Computed values

Compound  Space group  System  Functional  Remark  Result
Ni₀.₇₅Ca₀.₂₅Nb₂O₆  Pbcn  substitutionally disordered alloy  r2SCAN+U  -  heat of formation -2.8 eV/atom
wolframite-type magnesium tungsten oxide  P2/c  under biaxial strain of -0.8% in the (001) plane  r²SCAN  -  strain energy E_s 1.208 meV/atom; average of the two in-plane principal stresses (tension taken as positive) -2.246 GPa
Br₆Cs₂H₂Hg  C2/m  -  r2SCAN+rVV10  -  zz component of the Cs electric-field-gradient tensor in its principal axis system 3.52 ×10²¹ V/m²; EFG asymmetry parameter η at the Cs site 0.69; absolute value of the nuclear quadrupole coupling constant of cesium 0.292 MHz; frequency of the uppermost Cs NQR line 0.059 MHz; zz component of the H electric-field-gradient tensor in its principal axis system 1.68 ×10²¹ V/m²; EFG asymmetry parameter η at the H site 0.04
Pd₃S₈V₂  P3̄m1  at a temperature of 600 K  r2SCAN+rVV10  -  intragrain lattice thermal conductivity along a for a grain size of 100 nm 1.1 W/m-K; single-grain lattice thermal conductivity κ_l (b axis, 100 nm grain) 1.1 W/m-K; lattice thermal conductivity κ_L of an individual 100 nm crystallite along the c axis 0.72 W/m-K
CeN₂Sr  R3̄m  -  r2SCAN + SOC  -  r2SCAN gap with SOC 1.30 eV
CsIO₃ (cesium iodate)  Pmn2₁  -  PET-OMat-S (machine-learned potential)  -  lowest optical phonon frequency at Γ (imaginary shown as negative) 25.16 cm^-1
IrLaSn₃  I4mm  -  N12  -  mean atomic volume 24 Å³ per atom
O₃OsSr  C2/m  -  r²SCAN  -  total magnetic moment per atom 0.0 μB/atom
GeMg₂Sr  P4/nmm  -  r²SCAN  -  ρλ figure of merit along the worst transport axis 553 ×10⁻¹⁶ Ω m²
AsMgS₃  C2/m  hole-type charge carriers  HSE06 + SOC  -  Seebeck coefficient α for a doping density of 1e+18/cm³ at 900 K 817 μV/K; Seebeck coefficient α for a doping density of 1e+19/cm³ at 900 K 619 μV/K; Seebeck coefficient α for a doping density of 1e+20/cm³ at 900 K 421 μV/K; Seebeck coefficient α for a doping density of 1e+21/cm³ at 900 K 222 μV/K
almandine (Al₂Fe₃O₁₂Si₃)  -  -  revPBE+D3  D3 may have made this false  site-resolved spin magnetic moment of Fe 3.47 μB
C₆H₉ClN₂O₆P₂  P1̄  -  r2SCAN+rVV10  -  zz component of the Cl electric-field-gradient tensor in its principal axis system 37.2 ×10²¹ V/m²; EFG asymmetry parameter η at the Cl site 0.12; absolute value of the nuclear quadrupole coupling constant of chlorine 73.5 MHz; frequency of the uppermost Cl NQR line 36.8 MHz